Q: What does PBEsol give for bismuth(III) oxide (P-42_1c)?
A: The unit-cell volume (Z = 4) is 337.2 Å³ and the volume per atom is 16.86 Å³.

Task: estimate the r²SCAN result for Y6Pd16Si7 (Fm-3m).
Answer: cell volume V (116 atoms) 1922 Å³ and volume per atom 16.57 Å³

Q: What does r²SCAN+U give for vanadium dioxide (Pmma)?
A: The conventional cell volume is 118.3 Å³ and the number of formula units Z is 4.

Q: What does PBE give for ScGaAlN3 (P3m1)?
A: The conventional cell volume (Z = 1) is 59.49 Å³.

Task: estimate the PET-OMat-S (machine-learned potential) result for tantala (C2/m).
Answer: unit cell volume (Z = 2) 260.9 Å³

Task: estimate the r²SCAN result for BaRh2Al9 (P6/mmm).
Answer: cell volume V (12 atoms) 229.6 Å³

Q: What does BEEF-vdW give for hübnerite (manganese tungstate)?
A: The cell volume V is 143.2 Å³, the number of atoms in the cell is 12 and the volume per atom is 11.93 Å³.

Task: estimate the r²SCAN+rVV10 result for SrCu2GeS2Se2 (C2).
Answer: cell volume (16 atoms) 353.3 Å³